Computed values

crystal & symmetry & system & theory & remark & result & experimental value \\
\hline
trigonal GST147 & - & - & HSE06 + SOC & - & undoped electrical conductivity over relaxation time at 300 K 0.073 ×10¹⁸ per Ω m s; undoped electrical conductivity over relaxation time at 600 K 0.57 ×10¹⁸ per Ω m s & - \\
Mg$_3$Pt$_2$Zr & Pmc2$_1$ & - & r²SCAN & - & elastic tensor component C$_{44}$ 19.0 GPa; elastic tensor component C$_{55}$ 52.3 GPa; elastic tensor component C$_{66}$ 29.8 GPa & - \\
barium sulphate & Pnma & - & revPBE+D3 & - & shear modulus (isotropic average) 18.5 GPa; isotropic modulus of elasticity E 49.4 GPa; isotropic Poisson ratio ν 0.340; elastic stiffness constant C$_{11}$ 84.9 GPa; elastic stiffness constant C$_{12}$ 44.8 GPa; elastic stiffness constant C$_{13}$ 31.9 GPa & shear modulus = 22.3 GPa (barite, isotropic polycrystalline average), Young's modulus = 57.8 GPa (barite, polycrystal, natural massive barite), Poisson's ratio = 0.31 (barite, isotropic polycrystal average) \\
AuSi$_3$Sr & I4mm & (100) surface plane, AuSi3Sr-terminated, with AuSi3Sr beneath & r²SCAN & - & perpendicular relaxation of the outermost strontium atoms away from the slab's central plane -0.06 Å; perpendicular relaxation of the outermost gold atoms away from the slab's central plane -0.28 Å & - \\
Pd2AlBi & P4/mmm & - & r²SCAN & - & product of resistivity and electron mean free path along the least favourable axis 14.3 ×10⁻¹⁶ Ω m² & - \\
Ga3AsTeSe2 & Cm & - & r2SCAN+rVV10 & - & m*$_{DOS}$ (electrons) 0.12 m_0; effective density of states at the conduction band edge at 300 K 1e+18 cm^-3; energy offset of the second conduction band from the first 1.34 eV; m$_h$ 0.47 m_0; effective hole mass for density of states calculations 1.0 m_0; effective density of states in the valence band at 300 K 2.5e+19 cm^-3 & - \\
Cu$_2$Ge$_2$Mg$_2$Sr & R-3m & - & r²SCAN & - & temperature coefficient of resistance (TCR) at 300 K 0.36 % per K; 77 K resistivity 3.0 μΩ·cm; 300 K resistivity of a 8 nm line along the most conductive of the three axes 35 μΩ·cm; 300 K current-weighted mean free path of conduction electrons 14 nm; τ$_{Drude}$ (300 K) 19 fs; Wiedemann–Franz estimate of κ$_e$ at T = 300 K 39 W/mK & - \\
Cu$_2$O$_2$Zn & P-3m1 & - & r²SCAN & the magnetic order is undecided & largest atom-resolved magnetic moment 0.10 μB; saturation magnetic polarisation J$_s$ 0.07 T; abs(P(E$_F$)) 69 % & - \\
CdK$_2$STe$_3$Th & Pm & - & r²SCAN & - & E$_f$ -1.31 eV/atom & - \\
MnAl2Te4 & I-42m & (103) surface, ending in Te over Al & r2SCAN+rVV10 & - & surface energy 0.54 J m-2 & - \\
CaLu$_2$O$_4$ & Pnma & - & Boltzmann equation in r2SCAN & - & fraction of the phonon thermal conductivity carried by interband tunneling at 300 K (r2SCAN BTE) 14.94 %; ratio of maximum to minimum directional lattice thermal conductivity at 300 K from the Boltzmann transport equation with the r2SCAN functional 2.61; 300 K lattice thermal conductivity (LTC) in the lowest-κ direction from r2SCAN Boltzmann transport calculations 2.02 W/mK; mean phonon Γ/ω at 300 K (r2SCAN BTE) 3.80 %; orientationally averaged κ$_{lat}$ at 300 K from r2SCAN 3.1 W/mK & - \\
Bi$_2$Ca$_3$O$_7$ & Cmc2$_1$ & - & r²SCAN & - & DOS at the Fermi level (SOC included) 0.20 per eV per atom & - \\
Pt$_4$S$_3$Se$_3$Te$_2$ & P3m1 & in the Hf$_4$S$_3$Se$_3$Te$_2$ lattice & HSE06 & doubtful: the gap is so narrow that the bands may be crossed or inverted & calculated band gap 0.05 eV & - \\
NbZn & P4/mmm & - & r2SCAN+SOC & - & V/N 15.9 Å^3/atom & - \\
Pt on InAs(001) & - & - & r2SCAN with HSE06 band edges & this method failed a lab check: a barrier's change between two contacts on one III–V crystal; this method failed a lab check: a barrier's change between two nitrides or other such compounds on Si or Ge & n-type barrier height -0.35 eV; p-type barrier height 0.60 eV & - \\
MgVB4 & Immm & - & r²SCAN & - & V 3d orbital occupancy per atom 3.8; centre of gravity of the occupied V 3d states with respect to the Fermi energy -2.37 eV; B 2p orbital occupancy per atom 2.8; centre of gravity of the occupied B 2p states with respect to the Fermi energy -4.59 eV & - \\